Simulation summary

At the HSE06 + spin-orbit coupling level, holes in MgMo2O7 (P21/c) (remark: The holes are so heavy that they may hop rather than move in bands, which the calculation assumes) shows a Seebeck coefficient S at T = 600 K and doping concentration 1e+18 cm⁻³ of 829 uV/K, a Seebeck coefficient S at T = 600 K and doping concentration 1e+19 cm⁻³ of 631 uV/K, a Seebeck coefficient S at T = 600 K and doping concentration 1e+20 cm⁻³ of 433 uV/K and a Seebeck coefficient S at T = 600 K and doping concentration 1e+21 cm⁻³ of 234 uV/K.
At the r2SCAN+rVV10 with HSE06 band edges level, the cubic SrS(100)/SiC(110) [F-43m] heterointerface shows a valence band discontinuity ΔE_v (positive if higher in SrS) of -0.578 eV and a conduction band discontinuity ΔE_c (positive if higher in SrS) of 0.615 eV.
According to r2SCAN shifted to the HSE06 gap, MgHgSi2P4 (I-4) has a computed optical absorption onset relative to E_g of 0.22 eV, a direct optical absorption onset E_onset at 10 μm⁻¹ of 2.89 eV, a direct absorption coefficient at 589 nm of 0.00 per μm and an ideal solar cell efficiency η (thickness L = 0.5 μm, direct absorption) of 13.6 %.
At the DFT-r2SCAN level, LaSc5In4 (P4/mmm) shows a reflectance at 450 nm of 56 %, a reflectance at 550 nm of 56 %, a reflectance at 633 nm of 56 % and a reflectance at 650 nm of 56 %.
At the r2SCAN and r2SCAN+rVV10 level, ZrS₂ (No. 166) shows a highest polar LO phonon frequency of 349 cm^-1.
According to DFT-r2SCAN, SnAg₂LaGe (No. 107) has a Ge 4p projected DOS at the Fermi level (states/eV per Ge atom) of 0.21.
At the r2SCAN+rVV10 level, YGdCBr₂ (No. 156) shows an energy separation between the spin-up and spin-down valence band maxima of 0.11 eV and an E_CBM(opposite spin) − E_CBM of 0.35 eV.
At the DFT-HSE06 level, Y₃ONS₂ (No. 12) shows a computed band gap of 3.23 eV.